At the PET-OMAD-S (machine-learned potential) level, Cu2 Mo2 Nb3 (space group R3m) shows a volume of the conventional unit cell (hexagonal axes, 21 atoms) of 327.0 Å³ and a volume per atom of 15.57 Å³. According to revPBE, Pt2Si (space group I4/mmm) has a unit cell volume (6 atoms) of 95.88 Å³. At the PBE level, Ca3 Cd1 Cu2 O6 (space group P2/m) shows a volume of the conventional unit cell of 155.2 Å³ and a number of formula units Z of 1. At the EAM (force field) level, Al1 Co3 Cu1 Ta1 (space group R3m) shows a cell volume (hexagonal axes) of 238.2 Å³ and a number of formula units Z of 3. At the r2SCAN0 level, alpha-sodium metavanadate shows a conventional cell volume of 545.6 Å³ and a number of formula units Z of 8. According to r2SCAN, Hf2 N1 Ti1 (space group Immm) has a volume of the unit cell of 129.8 Å³ and a number of formula units Z of 2. According to r2SCAN, Er1 Ge1 Ir1 (space group Pnma) has a volume of the conventional unit cell (Z = 4) of 220.6 Å³. At the PBEsol level, Cu2 O5 Sc2 Se2 Sr3 (space group I4/mmm) shows a cell volume V of 436.8 Å³ and a number of atoms in the cell of 28.